crystal  space group  theory  magnetization M [Bohr magnetons per atom]
CuP$_{2}$O$_{6}$  C2/c  r²SCAN  0.00